Calculated properties

formula & space group & system & functional & remark & result \\
\hline
Ga$_{2}$SiSe & I$\bar{4}$2d & V$_{\mathrm{Ga}}$ & r2SCAN with HSE06 band edges & - & zero phonon line (hole capture at charge -2) 1.44 eV; relaxation energy (hole capture at charge -2) 0.33 eV; mean phonon energy (hole capture at charge -2) 17 meV; lower bound on the Huang Rhys factor (hole capture at charge -2) 19.0; classical barrier to nonradiative capture (hole capture at charge -2) 0.94 eV; emission peak if radiative (hole capture at charge -2) 1.11 eV \\
WSrBa$_{2}$O$_{6}$ & C2/m & N$_{\mathrm{O}}$, 8j site at (0.04, 0.27, 0.32) & r2SCAN with HSE06 band edges & - & zero phonon line (electron capture at charge 0) 2.51 eV; relaxation energy (electron capture at charge 0) 1.65 eV; mean phonon energy (electron capture at charge 0) 45 meV; lower bound on the Huang Rhys factor (electron capture at charge 0) 36.3; classical barrier to nonradiative capture (electron capture at charge 0) 0.11 eV; emission peak if radiative (electron capture at charge 0) 0.86 eV \\
Li$_{3}$NaSiO$_{4}$ & I4$_{1}$/a & V$_{\mathrm{Si}}$ & r2SCAN with HSE06 band edges & further charges may be stable & zero phonon line (electron capture at charge -1) 3.34 eV; relaxation energy (electron capture at charge -1) 1.82 eV; emission peak if radiative (electron capture at charge -1) 1.53 eV; emission width at 300 K (electron capture at charge -1) 0.84 eV \\
Cd3ZnTe4 & P-43m & Te on Zn's site & HSE & - & zero phonon line (electron capture at charge +1) 1.29 eV; relaxation energy (electron capture at charge +1) 0.47 eV; mean phonon energy (electron capture at charge +1) 15 meV; classical barrier to nonradiative capture (electron capture at charge +1) 0.36 eV; emission peak if radiative (electron capture at charge +1) 0.82 eV; emission width at 300 K (electron capture at charge +1) 0.37 eV \\
Ba3Nb2O2(PO4)4 & P-1 & O vacancy, site 2i at 0.05 0.19 0.22 & r2SCAN with HSE06 band edges & further charges may be stable & zero phonon line (hole capture at charge +1) 3.00 eV; relaxation energy (hole capture at charge +1) 1.26 eV; mean phonon energy (hole capture at charge +1) 85 meV; classical barrier to nonradiative capture (hole capture at charge +1) 0.60 eV; emission peak if radiative (hole capture at charge +1) 1.73 eV; emission width at 300 K (hole capture at charge +1) 0.80 eV \\
β-Ga2O3 & C2/m & interstitial F & r2SCAN with HSE06 band edges & - & zero phonon line (electron capture at charge 0) 2.66 eV; emission width at 300 K (electron capture at charge 0) 0.83 eV \\
tetragonal rutile tin dioxide & - & Ni$_{\mathrm{Sn}}$ & HSE & - & zero phonon line (electron capture at charge 0) 1.52 eV; relaxation energy (electron capture at charge 0) 0.93 eV; mean phonon energy (electron capture at charge 0) 75 meV; lower bound on the Huang Rhys factor (electron capture at charge 0) 12.4; classical barrier to nonradiative capture (electron capture at charge 0) 0.09 eV \\
ZnCdSi$_{2}$P$_{4}$ & I$\bar{4}$ & O$_{\mathrm{P}}$ & r2SCAN with HSE06 band edges & - & zero phonon line (hole capture at charge -1) 1.24 eV; relaxation energy (hole capture at charge -1) 0.57 eV; mean phonon energy (hole capture at charge -1) 24 meV; classical barrier to nonradiative capture (hole capture at charge -1) 0.20 eV; emission peak if radiative (hole capture at charge -1) 0.67 eV; emission width at 300 K (hole capture at charge -1) 0.42 eV \\
CaMg$_{3}$C$_{4}$O$_{12}$ & R32 & La$_{\mathrm{Ca}}$ & r2SCAN with HSE06 band edges & further charges may be stable & zero phonon line (hole capture at charge -1) 5.42 eV; relaxation energy (hole capture at charge -1) 1.75 eV; mean phonon energy (hole capture at charge -1) 102 meV; lower bound on the Huang Rhys factor (hole capture at charge -1) 17.2; classical barrier to nonradiative capture (hole capture at charge -1) 1.91 eV; emission peak if radiative (hole capture at charge -1) 3.66 eV \\
AgBaSF & P4/nmm & V$_{\mathrm{S}}$ & r2SCAN with HSE06 band edges & further charges may be stable & zero phonon line (electron capture at charge +2) 1.65 eV; relaxation energy (electron capture at charge +2) 0.85 eV; mean phonon energy (electron capture at charge +2) 16 meV; lower bound on the Huang Rhys factor (electron capture at charge +2) 53.3; classical barrier to nonradiative capture (electron capture at charge +2) 0.19 eV; emission peak if radiative (electron capture at charge +2) 0.80 eV \\
AlVO4 & C2/m & interstitial O & r2SCAN with HSE06 band edges & - & zero phonon line (electron capture at charge +1) 2.19 eV; relaxation energy (electron capture at charge +1) 1.18 eV; mean phonon energy (electron capture at charge +1) 82 meV; lower bound on the Huang Rhys factor (electron capture at charge +1) 14.4; classical barrier to nonradiative capture (electron capture at charge +1) 0.21 eV; emission peak if radiative (electron capture at charge +1) 1.01 eV \\
TaCoSr$_{2}$O$_{6}$ & Fm$\bar{3}$m & Ni$_{\mathrm{Ta}}$ & r2SCAN with HSE06 band edges & further charges may be stable & zero phonon line (electron capture at charge -1) 2.10 eV; relaxation energy (electron capture at charge -1) 0.29 eV; emission peak if radiative (electron capture at charge -1) 1.81 eV; emission width at 300 K (electron capture at charge -1) 0.29 eV \\